Simulation summary

According to r2SCAN meta-GGA, Mg2MnAu9 (space group P4/mmm) has a states at Fermi level with spin-orbit coupling of 0.33 per eV per atom. According to r²SCAN+rVV10, AgGaTe2 (space group P-4m2, tetragonal) has an energy above hull of 32 meV/atom, a cohesive energy of 3.07 eV/atom, a density of 5.95 g/cm³ and a formation energy with spin-orbit coupling of -0.262 eV/atom. In the lab, AgGaTe2 (I-42d) shows a cohesive energy of 2.81 eV per atom (heat of atomization) and a formation enthalpy of -119.6 kJ/mol (298 K, EMF). In the lab, AgGaTe2 (chalcopyrite, I-42d) shows a density of 6.05 g/cm³ (X-ray). According to r2SCAN meta-GGA, FeZn2Zr (space group Cmcm, orthorhombic) has a mean Bader basin volume (Zr) of 15.4 Å³, a mean Bader basin volume (Fe) of 15.8 Å³ and a mean Bader basin volume (Zn) of 15.9 Å³. At the r2SCAN meta-GGA level, zincblende GaN (space group F-43m, cubic) shows a band edge's slope at 300 K (conduction edge at a fixed lattice) of -0.15 meV/K, a band edge's zero point shift (conduction edge at a fixed lattice) of -79 meV and a band edge's shift at 300 K (conduction edge at a fixed lattice) of -104 meV. According to r²SCAN+U, Cu3GaNa4O8 (space group C2/m, monoclinic) has a bulk modulus of 86 GPa. According to r2SCAN meta-GGA, Ti2GeWN6 (space group R3) has a density of 6.93 g/cm³ and a cohesive energy of 5.73 eV/atom. According to r2SCAN meta-GGA, the (100) surface of ZrCoP (space group Pnma) (ending in P over Co) has a tensile surface stress averaged over directions of 1.0 N/m. At the r²SCAN+rVV10 level, a-TaTiOx (Ta:Ti = 51:49) (remark: a learned potential made the glass) shows an electronic dielectric constant of 4.83 and a static dielectric constant of 24.7. According to r2SCAN meta-GGA, CePm2PN5 (space group I4/mcm) has a hole mass (in the ab plane) of 0.88 m_e and a hole mass (along c) of 0.68 m_e. According to r2SCAN meta-GGA, Sn-119 Moessbauer spectrometry of Al3Ba5In2Sn (space group P-6m2, hexagonal) has an isomer shift against CaSnO3 or SnO2 (Sn) of 1.98 mm/s, a quadrupole splitting (Sn) of -0.21 mm/s, a field gradient Vzz (Sn) of 2.48 ×10²¹ V/m² and a field gradient's asymmetry (Sn) of 0.00. At the r2SCAN meta-GGA level, MgCu4Zn2 (space group I4/mmm) shows a nearest neighbours (Zn–Zn) of 2.42 Å, a nearest neighbours (Cu–Cu) of 2.44 Å and a nearest neighbours (Mg–Cu) of 2.69 Å. According to MS2, AuPdSnZr (space group F-43m, cubic) has a density of states within about 0.2 eV of the Fermi level of 0.371 states/eV per atom and a mean Fermi velocity of 6.552 10⁵ m/s. According to WC, the AlP3Si(001) surface (space group Pnma, orthorhombic) (12.1 Å thin film) has a calculated band gap of 0.45 eV. According to r²SCAN+rVV10, Ra2GeTe2Se2 (space group P21/m) has a band centre from the valence band top (filled shells, Te 5p) of -1.48 eV, an electrons per atom (filled shells, Se 4p) of 4.9 and a band centre from the valence band top (filled shells, Se 4p) of -2.02 eV. According to r²SCAN+rVV10 with HSE06 band edges, the RbLaS2(0001) (R-3m)/MoS2(0001) (P6_3/mmc) heterointerface has a valence offset (film less substrate) of 0.834 eV and a conduction offset (film less substrate) of 2.82 eV. At the HISS level, BaSr2Cu4 (space group Immm) (on the lattice of BaSr2Ag4) shows a density of states within about 0.2 eV of the Fermi level of 0.408 states/eV per atom.